Q: What does r²SCAN+rVV10 with HSE06 band edges give for a Mo2N(001) [I41/amd]/CuAlTe2(001) [I-42d] Schottky contact (remark: this method failed a lab check: a barrier's change between two metals on one substrate)?
A: The Schottky barrier to the conduction band is 1.86 eV and the Schottky barrier to the valence band is 0.25 eV.

Task: estimate the r2SCAN result for LaRh2Al2 (space group I4/mmm).
Answer: Bader volume averaged over La sites 21.2 Å3, Bader volume averaged over Rh sites 28.7 Å3 and Bader volume averaged over Al sites 7.7 Å3

Task: estimate the r²SCAN+rVV10 result for a W(100) contact to WS2 monolayer.
Answer: W_ad (unrelaxed) 1.929 J m⁻², interlayer spacing at the contact 2.302 Å, contact work function 4.205 eV and change in E_vac after adding the 2D layer 0.334 eV

Q: What does HSE06 give for RuAl7 (space group P2/m, #10) (remark: without LO-TO splitting)?
A: The top zone-centre optical mode is 401 cm^-1.

Q: What does r2SCAN give for L12 TiPd3 (space group Pm-3m, #221)?
A: The vibrational Helmholtz energy A_vib at 50 K is 29 meV atom⁻¹, the vibrational Helmholtz energy A_vib at 100 K is 25 meV atom⁻¹, the vibrational Helmholtz energy A_vib at 200 K is 6 meV atom⁻¹, the vibrational Helmholtz energy A_vib at 298 K is -24 meV atom⁻¹, the vibrational Helmholtz energy A_vib at 600 K is -159 meV atom⁻¹ and the vibrational Helmholtz energy A_vib at 1000 K is -399 meV atom⁻¹.

Q: What does r2SCAN give for Y3CuGeSe7 (space group P63, #173)?
A: The fixed-lattice el-ph contribution to dE_g/dT at room temperature is -0.62 meV/K, the electron-phonon zero-point renormalization of the band gap (fixed lattice) is -102 meV and the explicit electron-phonon contribution to the E_g shift at room temperature (zero-point plus thermal) is -233 meV.

Task: estimate the HSE06 with spin–orbit coupling result for electron transport in Li4TiO4 (space group Cmcm, #63) (remark: The electrons are so heavy that they may hop rather than move in bands, which the calculation assumes).
Answer: thermoelectric power at room temperature and a carrier density of 1e+18 cm⁻³ -740 μV K⁻¹, thermoelectric power at room temperature and a carrier density of 1e+19 cm⁻³ -542 μV K⁻¹, thermoelectric power at room temperature and a carrier density of 1e+20 cm⁻³ -345 μV K⁻¹ and thermoelectric power at room temperature and a carrier density of 1e+21 cm⁻³ -156 μV K⁻¹

Q: What does HISS give for a neutral Te vacancy in a sheet of ZrTeS4 (36 atoms/cell)?
A: The ionisation energy is 6.87 eV.

Task: estimate the OFR2 result for a Zr-for-Nb substitution (next to 12 Cr, 3 Nb and 1 W) in Nb3WCr8 (space group P3m1, #156) (1 of 9 replaced) (remark: doubtful: it includes the strain energy of another functional's geometry).
Answer: substitution energy 0.08 eV

Q: What does r2SCAN give for Mo3CrB4 (space group Amm2, #38)?
A: The closest B–B contact distance is 1.78 Å, the nearest-neighbour bond length d(Cr–B) is 2.24 Å and the nearest-neighbour bond length d(Mo–B) is 2.29 Å.

Task: estimate the HSE06 with spin–orbit coupling result for electron transport in ordered CdTe0.5S0.5 (space group I-42d, #122).
Answer: thermoelectric power at 600 K and a carrier density of 1e+18 cm⁻³ -324 μV K⁻¹, thermoelectric power at 600 K and a carrier density of 1e+19 cm⁻³ -146 μV K⁻¹ and thermoelectric power at 600 K and a carrier density of 1e+20 cm⁻³ -45 μV K⁻¹

Q: What does PBEsol+DMFT give for GdNiO3 (space group Pnma)?
A: The long-time d-shell moment in the paramagnet (maximum over sites) is 0.615 μB and the maximum instantaneous local moment of a d shell is 1.368 μB.